crystal, space group, theory, result
PuMo2Si2C, P4/mmm, r2SCAN, "ω_p 2.46 eV; v_F,rms 3.31 ×10⁵ m/s; product of resistivity and mean free path 28.3 ×10⁻¹⁶ Ω m²; smallest principal plasma frequency 2.26 eV; largest principal plasma frequency 2.82 eV; resistivity × MFP along the best axis 21.8 ×10⁻¹⁶ Ω m²"
Ca4In3Ge, P4/mmm, r2SCAN, "ω_p 5.64 eV; v_F,rms 8.78 ×10⁵ m/s; product of resistivity and mean free path 13.9 ×10⁻¹⁶ Ω m²; smallest principal plasma frequency 5.57 eV; largest principal plasma frequency 5.67 eV; resistivity × MFP along the best axis 13.6 ×10⁻¹⁶ Ω m²"
CuAg4Zn5, P4/mmm, r2SCAN, "ω_p 8.78 eV; v_F,rms 13.8 ×10⁵ m/s; product of resistivity and mean free path 9.00 ×10⁻¹⁶ Ω m²; smallest principal plasma frequency 8.48 eV; largest principal plasma frequency 8.92 eV; resistivity × MFP along the best axis 8.49 ×10⁻¹⁶ Ω m²"
Sc3Hf2N4, C2/m, r2SCAN, "ω_p 2.94 eV; v_F,rms 3.63 ×10⁵ m/s; product of resistivity and mean free path 22.7 ×10⁻¹⁶ Ω m²; smallest principal plasma frequency 2.60 eV; largest principal plasma frequency 3.20 eV; resistivity × MFP along the best axis 18.5 ×10⁻¹⁶ Ω m²"
Au3Sb, Pmmn, r2SCAN, "ω_p 6.09 eV; v_F,rms 8.82 ×10⁵ m/s; product of resistivity and mean free path 12.4 ×10⁻¹⁶ Ω m²; smallest principal plasma frequency 5.44 eV; largest principal plasma frequency 6.96 eV; resistivity × MFP along the best axis 9.85 ×10⁻¹⁶ Ω m²"
MgTa3B8, P6/mmm, r2SCAN, "ω_p 5.15 eV; v_F,rms 6.05 ×10⁵ m/s; product of resistivity and mean free path 12.4 ×10⁻¹⁶ Ω m²; smallest principal plasma frequency 4.15 eV; largest principal plasma frequency 5.58 eV; resistivity × MFP along the best axis 10.5 ×10⁻¹⁶ Ω m²"
Na3Pd5F12, C2/m, r2SCAN, "ω_p 0.83 eV; v_F,rms 2.06 ×10⁵ m/s; product of resistivity and mean free path 147 ×10⁻¹⁶ Ω m²; smallest principal plasma frequency 0.05 eV; largest principal plasma frequency 1.29 eV; resistivity × MFP along the best axis 61.6 ×10⁻¹⁶ Ω m²"
Mg3Pt2Ge3, Cmcm, r2SCAN, "ω_p 4.79 eV; v_F,rms 7.39 ×10⁵ m/s; product of resistivity and mean free path 16.6 ×10⁻¹⁶ Ω m²; smallest principal plasma frequency 3.95 eV; largest principal plasma frequency 5.41 eV; resistivity × MFP along the best axis 13.0 ×10⁻¹⁶ Ω m²"
Fe3Ni3Ga2, Pmmm, r2SCAN, "ω_p 2.42 eV; v_F,rms 2.49 ×10⁵ m/s; product of resistivity and mean free path 23.1 ×10⁻¹⁶ Ω m²; smallest principal plasma frequency 2.12 eV; largest principal plasma frequency 2.88 eV; resistivity × MFP along the best axis 16.6 ×10⁻¹⁶ Ω m²"
CuVO3, Im-3, r2SCAN, "ω_p 2.09 eV; v_F,rms 2.43 ×10⁵ m/s; product of resistivity and mean free path 29.7 ×10⁻¹⁶ Ω m²; transport spin polarisation 100 %"
TiV2Ga3, Cmmm, r2SCAN, "ω_p 3.52 eV; v_F,rms 4.11 ×10⁵ m/s; product of resistivity and mean free path 17.3 ×10⁻¹⁶ Ω m²; smallest principal plasma frequency 2.54 eV; largest principal plasma frequency 4.37 eV; resistivity × MFP along the best axis 11.7 ×10⁻¹⁶ Ω m²"
Y3Cu9Zn2, Immm, r2SCAN, "ω_p 4.35 eV; v_F,rms 4.70 ×10⁵ m/s; product of resistivity and mean free path 13.2 ×10⁻¹⁶ Ω m²; smallest principal plasma frequency 3.79 eV; largest principal plasma frequency 5.25 eV; resistivity × MFP along the best axis 9.24 ×10⁻¹⁶ Ω m²"
ZrNi2Sn2, P4/nmm, r2SCAN, "ω_p 3.81 eV; v_F,rms 4.98 ×10⁵ m/s; product of resistivity and mean free path 17.5 ×10⁻¹⁶ Ω m²; smallest principal plasma frequency 3.52 eV; largest principal plasma frequency 3.95 eV; resistivity × MFP along the best axis 15.6 ×10⁻¹⁶ Ω m²"
Sr2Pt5Cu5, Pmmm, r2SCAN, "ω_p 3.92 eV; v_F,rms 5.66 ×10⁵ m/s; product of resistivity and mean free path 19.1 ×10⁻¹⁶ Ω m²; smallest principal plasma frequency 3.62 eV; largest principal plasma frequency 4.38 eV; resistivity × MFP along the best axis 17.2 ×10⁻¹⁶ Ω m²"
Ba4In3Ge, Pmm2, r2SCAN, "ω_p 0.52 eV; v_F,rms 1.63 ×10⁵ m/s; product of resistivity and mean free path 369 ×10⁻¹⁶ Ω m²; smallest principal plasma frequency 0.32 eV; largest principal plasma frequency 0.73 eV; resistivity × MFP along the best axis 228 ×10⁻¹⁶ Ω m²"
La2NiRh3, R-3m, r2SCAN, "ω_p 3.29 eV; v_F,rms 3.85 ×10⁵ m/s; product of resistivity and mean free path 18.3 ×10⁻¹⁶ Ω m²; smallest principal plasma frequency 3.13 eV; largest principal plasma frequency 3.37 eV; resistivity × MFP along the best axis 17.6 ×10⁻¹⁶ Ω m²"
AmPt, Cmcm, r2SCAN, "ω_p 3.31 eV; v_F,rms 2.76 ×10⁵ m/s; product of resistivity and mean free path 18.4 ×10⁻¹⁶ Ω m²; smallest principal plasma frequency 3.06 eV; largest principal plasma frequency 3.67 eV; resistivity × MFP along the best axis 14.7 ×10⁻¹⁶ Ω m²"
La4Co2Rh, I-42d, r2SCAN, "ω_p 1.93 eV; v_F,rms 1.90 ×10⁵ m/s; product of resistivity and mean free path 28.5 ×10⁻¹⁶ Ω m²; smallest principal plasma frequency 1.92 eV; largest principal plasma frequency 1.93 eV; resistivity × MFP along the best axis 27.7 ×10⁻¹⁶ Ω m²"
Ba2Pd3As5, Ibam, r2SCAN, "ω_p 2.70 eV; v_F,rms 3.66 ×10⁵ m/s; product of resistivity and mean free path 27.0 ×10⁻¹⁶ Ω m²; smallest principal plasma frequency 2.02 eV; largest principal plasma frequency 3.40 eV; resistivity × MFP along the best axis 17.9 ×10⁻¹⁶ Ω m²"
Ba2Hg3Sn, Cm, r2SCAN, "ω_p 2.41 eV; v_F,rms 4.00 ×10⁵ m/s; product of resistivity and mean free path 36.4 ×10⁻¹⁶ Ω m²; smallest principal plasma frequency 1.80 eV; largest principal plasma frequency 2.93 eV; resistivity × MFP along the best axis 28.2 ×10⁻¹⁶ Ω m²"